BiAuS2 [R-3m] was studied in r²SCAN+rVV10, where its total spin moment equals 0.00 μB per formula unit. Cu2NpIrO8 [Cmmm] was studied in r2SCAN meta-GGA, where its total spin moment equals 0.00 μB per formula unit. Within r2SCAN meta-GGA, TiCu4Zn8 [I4/mmm] is found to have a total spin moment of 0.00 μB per formula unit. Within r²SCAN+rVV10, BaPd2As2 [P4/mmm] is found to have a total spin moment of 0.00 μB per formula unit. Ca6RuSb2 [P-62m] was studied in r²SCAN+rVV10, where its total spin moment equals 0.00 μB per formula unit. Within r2SCAN meta-GGA, Ni3Th9O16 [P-3m1] is found to have a total spin moment of 0.00 μB per formula unit. Within r2SCAN meta-GGA, Sc2Co3Al [R-3m] (remark: the magnetic order is undecided) is found to have a total spin moment of 0.00 μB per formula unit. Within r²SCAN+rVV10, Na2CaRuCl8 [P2/m] is found to have a total spin moment of 0.00 μB per formula unit. FeIn2Te4 [Cm] was studied in r2SCAN meta-GGA (remark: the magnetic order is undecided), where its total spin moment equals 1.3 μB per formula unit. Within HSE06 hybrid DFT, chalcopyrite LiInSe2 [I-42d] is found to have a total spin moment of 0.00 μB per formula unit. Within HSE06 hybrid DFT, Be8SnSi7As4P12 [P1] is found to have a total spin moment of 0.00 μB per formula unit. Within r2SCAN meta-GGA, AgZn6Ga6 [Immm] is found to have a total spin moment of 0.00 μB per formula unit.